Simulation summary

SrCaZnAs2 (Cmc21), (010) surface, ending in Sr over As by r2SCAN+rVV10 => surface energy per unit area 0.98 J m-2
TiV4Si3 (titanium vanadium silicide) (#140) by r2SCAN => d(log moment)/d(log volume) 11.9, bulk modulus 138 GPa